Calculated properties

Al₄Au₃PdCa₂ in No. 115 | r2SCAN | absorptive part of the interband relative permittivity at 0.5 eV 73 | absorptive part of the interband relative permittivity at 0.75 eV 82 | absorptive part of the interband relative permittivity at 1 eV 47 | absorptive part of the interband relative permittivity at 1.25 eV 25 | absorptive part of the interband relative permittivity at 1.5 eV 19 | absorptive part of the interband relative permittivity at 2 eV 10
Na₂O(111) (Fm3̄m) with a PtSb(101̄0) (P6₃/mmc) overlayer | r²SCAN+rVV10 (remark: this method failed a lab check: work of separation) | interfacial work of separation 0.55 J/m²